First-principles data

* amorphous antimony-tellurium (26 at.% Sb and 74 at.% Te): r2SCAN+rVV10 (remark: a learned potential made the glass; its conductivities tend to be high) Cahill-Pohl minimum thermal conductivity at 300 K 0.24 W/(m K), Cahill-Pohl minimum thermal conductivity at high temperature 0.24 W/(m K), longitudinal speed of sound 2.25 km/s, transverse speed of sound 1.19 km/s
* CuAuSn (space group I4/mmm): GGA-PBEsol density of states within about 0.4 eV of the Fermi level 0.297 states/eV per atom
* YCuO3 (space group Pbcm), conduction electrons: r2SCAN with spin–orbit coupling (remark: The undoped crystal's own electrons and holes change the coefficient by 10 μV/K or more up to 10¹⁸ per cm³ at 900 K, and the second set's often at heavier doping and lower temperature too. Those values hang on the gap, and on giving electrons and holes the same relaxation time. r2SCAN usually makes a gap too narrow) Seebeck coefficient at 600 K (doping 1e+18 per cm³) -839 μV/K, Seebeck coefficient at 600 K (doping 1e+19 per cm³) -641 μV/K, Seebeck coefficient at 600 K (doping 1e+20 per cm³) -443 μV/K, Seebeck coefficient at 600 K (doping 1e+21 per cm³) -248 μV/K
* ZrTiVN4 (space group Cmc21): PBEsol+DMFT largest lasting moment of a d shell in the paramagnet 0.185 μB, largest instantaneous moment of a d shell 1.612 μB, mass enhancement of the quasiparticles 1.218
* Tl2GeSe3 (space group P-1): r2SCAN+rVV10 density 6.83 g/cm³, energy above competing phases -2 meV/atom, cohesive energy 3.23 eV/atom [experimental value: density = 6.81 g/cm³ (triclinic, X-ray density)]
* (1 1 0)-oriented VRhSb surface (space group F-43m), 8.5 Å slab: r²SCAN surface energy 1.2 J/m²
* Zr2Fe3Ni4 (space group C2/m): r2SCAN with spin–orbit coupling orbital moments (spins along b, Ni) 0.039 μB
* Sr2MnWO6 (space group P21/c), at T = 600 K: r2SCAN+U lattice thermal conductivity 1.7 W/(m K), isotopically pure lattice thermal conductivity 1.7 W/(m K), lattice thermal conductivity in 100 nm grains 1.5 W/(m K), lattice thermal diffusivity 0.58 mm²/s, isochoric heat capacity 3.00 MJ/(m³ K), heat capacity weighted anharmonic linewidth percent of frequency 7.6
* Ca2CdWO6 (space group R3): SCAN+rVV10 mean electron mass 1.26 electron masses
* Bi3AlS6 (space group Cmc21): r2SCAN+rVV10 electron density of states mass 0.75 m_e, effective density of conduction states at 300 K 1.6e+19 per cm³, distance to the next conduction band 0.00 eV, hole mass 1.5 m_e, hole density of states mass 3.3 m_e, effective density of valence states at 300 K 1.5e+20 per cm³
* gallosilicate bromide sodalite (Na4Ga3Si3O12Br): HSE calculated band gap 5.7 eV
* Mg4HfSn4GeF30 (space group P-1): r²SCAN shear modulus 26 GPa, Young's modulus 54 GPa
* Ru (10-11) [P63/mmc]/Ta2Ni (110) [I4/mcm] stack: r2SCAN+rVV10 work of separation 6.12 J/m², shortest distance across 2.44 Å, contact potential 1.13 eV
* Sr3InCrO6 (space group R-3c): r2SCAN+U electron density of states mass 0.44 m_e, effective density of conduction states at 300 K 7.4e+18 per cm³, distance to the next conduction band of its spin 1.17 eV, hole mass 17 m_e, hole density of states mass 23 m_e, effective density of valence states at 300 K 2.7e+21 per cm³
* M-HoTaO4, point defect O_i: r2SCAN with HSE06 band edges (remark: 4f levels left out) transition level above valence band (+2/+1) 0.54 eV, transition level below conduction band (+2/+1) 5.18 eV, transition level above valence band (+1/0) 0.87 eV, transition level below conduction band (+1/0) 4.85 eV, transition level above valence band (0/-2) 2.77 eV, transition level below conduction band (0/-2) 2.94 eV
* (1 1 6)-oriented ErPt5Ga2 surface (space group I4/mmm): r²SCAN surface energy 1.4 J/m²
* Li2CrBr4 (space group C2/m), +1.6% biaxial (010) strain at constant perpendicular cell length: r²SCAN largest spin moment on one atom 3.788 μB, energy relative to the unstrained cell 1.607 meV/atom, mean in-plane stress, positive in tension 0.703 GPa
* Nb2Se9 (space group P-1): r2SCAN+rVV10 volume 26 Å³ per atom
* ScIr3Al2 (space group P4/mmm): DFT-LDA density of states within about 0.2 eV of the Fermi level 0.248 states/eV per atom
* SrAu2GeSe2S2 (space group C2): r2SCAN+rVV10 gap slope with pressure -189 meV/GPa, calculated gap slope with log volume 5.87 eV, calculated least direct gap slope with log volume 5.85 eV, hydrostatic bulk modulus 31.0 GPa
* MnFe3Si4 (space group R3), double counting: fixed, kelvin: 600: r2SCAN+DMFT at 600 K with a fixed double counting magnetic ions' share of the states at the poorer edge of the gap by DMFT, taken as 0 if there is no gap or a wide band sets it 0.00 %
* AgScPbO4 (space group I-4): PBE0 calculated smallest direct gap 3.113 eV
* Al (100) [Fm-3m]/KCl (100) [Fm-3m] stack: r2SCAN+rVV10 shortest distance across 3.29 Å, interface dipole 0.761 eV
* Sc3Ag9Zn2 (space group Immm): r²SCAN interband ε2 (0.5 eV) 105, interband ε2 (0.75 eV) 60, interband ε2 (1 eV) 37, interband ε2 (1.25 eV) 26, interband ε2 (1.5 eV) 16, interband ε2 (2 eV) 10
* IF5 (space group Cmc21), at p = 4 GPa: HSE06+D3 lattice constant a 6.211 Å, lattice constant b 6.589 Å, lattice constant c 8.174 Å, density 4.406 g/cm³, mean distance to the nearest neighbour 1.861 Å, shortest distance from I to its first shell of neighbours 1.813 Å [experimental value: IF5 (C2/c) at ambient pressure: density = 3.75 g/cm³ (273 K)]
* Tl2Se3O7 (space group P-1): r²SCAN energy above hull 0.0 meV/atom, cohesive energy 3.47 eV/atom, density 5.56 g/cm³, formation energy with spin-orbit coupling -0.804 eV/atom
* Pt2In3 (space group P-3m1): PET-OMat-S (machine-learned potential) energy of formation -0.5 eV per atom
* Hf2TiRu (space group P4/mmm): r²SCAN interband ε2 (3 eV) 15, interband ε2 (5 eV) 12
* 2H-CuAlO2, point defect Va_Cu: r2SCAN with HSE06 band edges transition level above valence band (0/-1) 0.17 eV, transition level below conduction band (0/-1) 3.33 eV
* CoP3 (space group Im-3), interstitial H, in the growth that favours it most: r2SCAN with HSE06 band edges (remark: further charges may be stable) formation energy with Fermi level in mid gap 2.14 eV
* Fe4AlGe (space group P3m1): OFR2 net moment 0.0 μB per atom
* Li2CaHfCl8 (space group P-1): HSE calculated least direct gap 5.06 eV, calculated band gap with spin-orbit coupling 4.92 eV, calculated least direct gap with spin-orbit coupling 5.04 eV